DFT results

stannite-type silver zinc tin sulfide, (001) face by DFT-r2SCAN (remark: may be polar) → γ_surf 1.1 J m-2
tetragonal Al2LiNi (No. 123), (102) face, no spin by DFT-r2SCAN → γ_surf 1.3 J m-2
Heusler Ag2LiSn, (111) face by DFT-r2SCAN → γ_surf 0.7 J m-2
orthorhombic BaCuS3Y (No. 63), (130) face by DFT-r2SCAN → γ_surf 0.5 J m-2
epsilon-iron sesquioxide, (120) face, O (out of Fe2O4) termination above a half-occupied layer of O, a half-occupied layer of Fe2O2, a half-occupied layer of Fe4O4, a half-occupied layer of Fe2O2, a half-occupied layer of O, Fe, Fe2O3 (out of Fe2O4) and O by r²SCAN+U → γ_surf 1.2 J m-2 [experiment: Fe2O3 (R-3c): mean surface energy = 1.357 J/m²]
rhombohedral AsSc2Te (No. 166), (10-17) face by DFT-r2SCAN → γ_surf 0.7 J m-2
tetragonal HfNbPdTi (No. 99), (110) face, 6.9 Å film by DFT-r2SCAN → γ_surf 2.1 J m-2
hexagonal MnRu3 (No. 194), (0001) face by DFT-r2SCAN → γ_surf 2.4 J m-2
rhombohedral Al4As4SeZn (No. 160), (0001) face by DFT-r2SCAN (remark: may be polar) → γ_surf 1.0 J m-2
orthorhombic ordered Sc0.6Ga0.4N (No. 71), (010) face, 6.7 Å film by DFT-PBEsol → γ_surf 1.1 J m-2
trigonal IrSc3Zn2 (No. 164), (12-32) face by DFT-r2SCAN → γ_surf 1.7 J m-2
orthorhombic ordered Hg0.25Zn0.75O (No. 31), (010) face by DFT-r2SCAN → γ_surf 0.8 J m-2
monoclinic Cu6LuO22Ta7 (No. 5), (11-2) face by r²SCAN+U → γ_surf 1.1 J m-2
hexagonal Au2Ba (No. 191), (10-11) face by DFT-r2SCAN → γ_surf 0.5 J m-2
HgP2 (Pna21), (110) surface, ending in Hg over HgP2 by DFT-r2SCAN → γ_surf 0.4 J m-2
tetragonal Ge8Pd21 (No. 88), (110) face, Pd termination above Ge by DFT-r2SCAN → γ_surf 1.5 J m-2
trigonal SbTe2Zn3 (No. 156), (01-13) face by r²SCAN+rVV10 → γ_surf 0.5 J m-2
tetragonal AsFSrZn (No. 129), (103) face by DFT-r2SCAN → γ_surf 0.7 J m-2
orthorhombic copper(II) pyrovanadate (No. 43), (010) face, 15.2 Å film by DFT-PBEsol (remark: not the ground state) → γ_surf 0.4 J m-2
tetragonal Cd14SnTe16 (No. 121), (110) face by r²SCAN+rVV10 → γ_surf 0.4 J m-2
SrCu2O2 (I41/amd), (100) surface by DFT-r2SCAN → γ_surf 0.7 J m-2
tetragonal BaGe2Mn2 (No. 139), (103) face, Mn termination above Ge by DFT-r2SCAN → γ_surf 0.8 J m-2
monoclinic Sb5Se (No. 8), (10-1) face by DFT-r2SCAN → γ_surf 0.2 J m-2
cubic AgCr2Te4 (No. 227), (111) face, a half-occupied layer of Cr termination above Ag by r²SCAN+rVV10 → γ_surf 0.7 J m-2